First-principles data

DFT-r2SCAN run on Sc3SnSe2 (space group Immm) finished: bulk resistivity times mean free path along the axis where the product is largest = 22.7 ×10⁻¹⁶ Ω m²
rVV10 run on In2PbF4 (space group I4/mmm), freestanding sheet, 2 layers finished: cleaving energy = 0.5 J/m²
r2SCAN+SOC run on TaNbSn (space group I4mm), (100) surface, 7.0 Å film finished: theoretical band gap = 0.0 eV
r2SCAN+U run on Mn3O5 (space group P-1) finished: C45 = -2.5 GPa, C46 = 7.1 GPa, C56 = 12.7 GPa
DFT-r2SCAN run on NbFeB2 (space group Pnma) (remark: metallic, and in good metals electrons carry most of the heat) finished: ratio of bulk modulus to shear modulus = 1.37, longitudinal acoustic velocity = 8.36 km/s, transverse elastic wave velocity v_t = 5.09 km/s, average elastic wave velocity v_m = 5.62 km/s, Debye temperature θ_D = 782 K, minimum lattice thermal conductivity = 2.3 W m⁻¹ K⁻¹
DFT-r2SCAN run on HfNb2 (space group Fd-3m) (remark: metallic, and in good metals electrons carry most of the heat) finished: ratio of bulk modulus to shear modulus = 5.75, longitudinal acoustic velocity = 4.27 km/s, transverse elastic wave velocity v_t = 1.60 km/s, average elastic wave velocity v_m = 1.82 km/s, Debye temperature θ_D = 200 K, minimum lattice thermal conductivity = 0.57 W m⁻¹ K⁻¹
N12-SX run on Ga2InPAs2 (space group P3m1), +3% biaxial strain in the (0001) plane, other dimensions held finished: theoretical lowest direct band-gap energy E_dir = 0.778 eV
DFT-r2SCAN run on Na3Cr3GeSe8 (space group R-3m) finished: Curie-Weiss temperature θ_CW = 39 K
r2SCAN+rVV10 and PBEsol+U run on nickel phosphorus triselenide (space group C2/m) finished: frequency of the strongest IR mode = 436 cm-1, absolute infrared intensity of the most intense band = 192 km/mol, total IR intensity = 527 km/mol, wavenumber of the highest-lying longitudinal polar phonon = 446 cm-1
DFT-PBEsol run on MgZnO2 (space group I41/amd), at 5 GPa (remark: without LO-TO splitting) finished: top zone-centre optical mode = 515 cm-1
HSE06 with spin–orbit coupling run on In0.1875Ga0.8125P/ZnS0.25Se0.75, (110) orientation, at the in-plane lattice constant of In0.25Ga0.75P (remark: this method failed a lab check: barrier for electrons) finished: barrier height for electrons going from In0.1875Ga0.8125P to ZnS0.25Se0.75 = -0.228 eV
DFT-HSE06 run on CaGe2O5 (space group P-1), La on Ca's site (remark: further charges may be stable) finished: E(+/0) - E_VBM = 4.58 eV, E_CBM - E(+/0) = 0.04 eV